Calculated properties

r2SCAN run on Zr2Cu2Sn in Cmmm finished: reflectance (450 nm) = 51 %, reflectance (550 nm) = 51 %, reflectance (633 nm) = 54 %, reflectance (650 nm) = 54 %
the bands' velocities (r2SCAN, with PBEsol's spin-orbit correction) run on HgOSc3 in Pm-3m, spin-orbit: if heavy finished: plasma energy in r2SCAN = 2.94 eV
r2SCAN run on Cu9Y3Zn2 in Immm finished: field gradient Vzz (Zn) = 4.66 ×10²¹ V/m², field gradient's asymmetry (Zn) = 0.39, quadrupole coupling size (Zn) = 13.7 MHz, highest NQR line (Zn) = 4.01 MHz
vdW-DF2 run on MnO6SeSr2 in I4/m (remark: not the ground state) finished: energy of formation = -2.19 eV per atom
r2SCAN + SOC run on AuNa2Sb in Cmcm (remark: The undoped crystal's own electrons and holes change the coefficient by 10 μV/K or more up to 10¹⁹ per cm³ at 600 K and up to 10¹⁹ at 900 K, and the second set's often at heavier doping and lower temperature too. Those values, of which some even have their sign reversed, hang on the gap, and on giving electrons and holes the same relaxation time. r2SCAN usually makes a gap too narrow. HSE06 gives these bands a gap of 0.53 eV) finished: undoped Seebeck coefficient with scattering by density of states (300 K) = -542 μV/K, undoped Seebeck coefficient with scattering by density of states (600 K) = -297 μV/K, undoped Seebeck coefficient with scattering by density of states (900 K) = -215 μV/K
r2SCAN + SOC run on As4Hf3Pd4 in Pm, n-type carriers (remark: The undoped crystal's own electrons and holes change the coefficient by 10 μV/K or more up to 10²⁰ per cm³ at 300 K, up to 10²¹ at 600 K and up to 10²¹ at 900 K, and the second set's often at heavier doping and lower temperature too. Those values, of which some even have their sign reversed, hang on the overlap, and on giving electrons and holes the same relaxation time. r2SCAN can close a real gap. HSE06 gives these bands no gap) finished: highest power factor over relaxation time (300 K) = 1.4 ×10¹⁰ W/(m K² s), highest power factor over relaxation time (600 K) = 4.1 ×10¹⁰ W/(m K² s), highest power factor over relaxation time (900 K) = 5.3 ×10¹⁰ W/(m K² s)
a dielectric-dependent hybrid + SOC run on K0.5Ag0.5Ta0.75Nb0.25O3/LaIn0.25Sc0.75O3 (substrate: LaIn0.25Sc0.75O3(001)) (remark: this method failed a lab check: barrier for electrons) finished: electron barrier from the first layer into the second = 2.902 eV
HSE06 run on BaGa2In2 in I4/mmm, (110) in-plane biaxial strain of +3.6%, no out-of-plane cell relaxation finished: lowest optical phonon at the zone centre (negative if imaginary) = 33.78 cm⁻¹
r2SCAN run on Zr3MnRuAlO in F-43m, (111) surface finished: surface energy = 1.84 J/m²
r2SCAN run on AgCu2S4Sb in I-42m finished: thermal expansion at 300 K (a) = 13.2 ppm/K, thermal expansion at 300 K (b) = 13.2 ppm/K, thermal expansion at 300 K (c) = 5.5 ppm/K
r2SCAN run on Al3NiRu2 in P4/mmm finished: colour CIELAB (L*) = 71, colour CIELAB (a*) = 3, colour CIELAB (b*) = 2, colour CIELAB (C*) = 4
r2SCAN shifted to the HSE06 gap run on AgCsF6Tc in P-31c finished: onset of direct absorption at 1 per μm = 4.41 eV, computed onset above band gap = 0.04 eV, direct absorption at 589 nm = 0.00 per μm, efficiency of an ideal solar cell 0.5 μm thick by direct absorption = 0.0 %
r2SCAN + SOC run on Co3FePt in P21/m finished: spin magnetisation = 1.71 T
r2SCAN+SOC run on AsB5N2PSb in Cm finished: volume = 10.6 Å³ per atom
r2SCAN+rVV10 run on Pt6Sc4TiV in C2/m finished: energy of formation = -1.09 eV per atom
LDA run on GePtSn in F-43m finished: energy of formation = -0.38 eV per atom
r2SCAN+U run on CsCuPdF5 in Imma finished: energy above hull = 10 meV/atom, density = 4.98 g/cm³
PET-OMat-S (machine-learned potential) run on MnNiZr8 in C2/m, [010] axis strained uniaxially by +1.5% finished: volume = 20.5 Å³ per atom
PBEsol+DMFT run on Co4GaY in F-43m finished: largest lasting moment of a d shell in the paramagnet = 0.649 μB, largest instantaneous moment of a d shell = 1.552 μB, mass enhancement of the quasiparticles = 2.093
PBEsol run on In2Ga in C2/m, on the lattice of In2Sn (remark: doubtful) finished: density of states within about 0.2 eV of the Fermi level = 0.479 states/eV per atom
r2SCAN run on CuZn2 in Cmcm finished: elastic constant (C44) = 50.0 GPa, elastic constant (C55) = 62.1 GPa, elastic constant (C66) = 50.5 GPa
r2SCAN run on Bi2MgPt2Zr in I-42d, at a temperature of 600 K (remark: metallic, and in good metals electrons carry most of the heat; the lattice part leaves out scattering by electrons, so may be too high) finished: lattice thermal conductivity (a) = 2.3 W/(m K), lattice thermal conductivity (b) = 2.3 W/(m K), lattice thermal conductivity (c) = 2.2 W/(m K)
r2SCAN+rVV10 run on cubic CaF2(111)/cubic BAs(111)A junction, coincidence cell 3 finished: work of separation = 0.501 J/m², shortest distance across = 1.52 Å, interface dipole = -1.14 eV
PBEsol run on CsO3RbSn2 in R-3m, at 3 GPa finished: lowest optical phonon at the zone centre (negative if imaginary) = 55.07 cm⁻¹
HSE06 run on A-type lanthanum oxide, N_{O}–Zr_{La} center (remark: a level of Zr_La(0) may be missing) finished: binding energy (positive if they attract) (between neutral defects) = 3.00 eV
HSE06 run on BaCo2Si2 in I4/mmm, Ni_{Si} center, substituted fraction x = 1/10 (remark: doubtful: this method may have relaxed the cell to another structure than the given one) finished: substitution energy = 3.43 eV
r2SCAN run on CaH4MgNi in P213 (remark: signs depend on the cell's orientation) finished: ions' part of the Pockels coefficient (r41) = -4.45 pm/V
PET-OMAD-S (machine-learned potential) run on Cd2Ti5Zn in I4/mmm finished: elastic constant C44 = 72.19 GPa, Poisson's ratio (Hill average) = 0.286, longitudinal speed of sound in a polycrystal = 5.079 km/s, transverse speed of sound in a polycrystal = 2.778 km/s, elastic Debye temperature = 361.3 K
r2SCAN with HSE06 band edges run on ordered Mg0.5Cd0.5O in Cm, Mg_{i} center, growth conditions most conducive to defect formation (remark: further charges may be stable) finished: formation energy with Fermi level in mid gap = 0.70 eV
HSE06 run on BrCaEuP in R3m finished: computed least direct gap = 1.40 eV
r2SCAN+rVV10 run on tetragonal MnAl(101)/monoclinic Al2O3(100) junction, coincidence cell 2 finished: shortest distance across = 2.20 Å, interface dipole = 0.960 eV
r2SCAN shifted to the HSE06 gap run on AuGaS2 in Fdd2 finished: refractive index at long wavelengths = 2.58, electronic permittivity = 6.66, refractive index at 589 nm = 2.76, birefringence at long wavelengths = 0.327, birefringence at 589 nm = 0.396, Abbe number = 11